DFT results

With PBE, we obtain for Tl3Br2I (P-6m2) a mean electronic relative permittivity of 5.426 and a long-wavelength refractive index (mean over directions) of 2.329.
Calculations on Ca2HgCdS4 (P3m1) with r²SCAN (remark: doubtful) yield a mean electronic relative permittivity of 5.073 and a long-wavelength refractive index (mean over directions) of 2.252.
Calculations on Li8TeO3 (Pm-3m) with PBEsol yield a mean electronic relative permittivity of 3.862, a long-wavelength refractive index (mean over directions) of 1.965 and a birefringence (extraordinary less ordinary index) of 0.000.
Calculations on zinc-blende AlP (F-43m) with PBEsol yield a mean electronic relative permittivity of 8.334, a long-wavelength refractive index (mean over directions) of 2.887 and a birefringence (extraordinary less ordinary index) of 0.000. Experimentally, it has an electronic permittivity of 7.54 and a refractive index of 3.03 (near band-gap wavelength).
With PBE, we obtain for rutile TiO2 (P4_2/mnm) a mean electronic relative permittivity of 7.924 and a long-wavelength refractive index (mean over directions) of 2.815. Experimentally, it has an electronic permittivity of 7 (rutile) and a refractive index of 2.584 (rutile, at 618 nm).
With PBEsol, we obtain for InScN2 (P4/mmm) (remark: doubtful) a mean electronic relative permittivity of 10.79 and a long-wavelength refractive index (mean over directions) of 3.284.
Calculations on TiZrSr2O6 (P4mm) with PBEsol yield a mean electronic relative permittivity of 5.024, a long-wavelength refractive index (mean over directions) of 2.241 and a birefringence (extraordinary less ordinary index) of -0.083.
Calculations on cubic K3Sb (Fm-3m) with PBEsol (remark: doubtful) yield a mean electronic relative permittivity of 7.295 and a long-wavelength refractive index (mean over directions) of 2.701.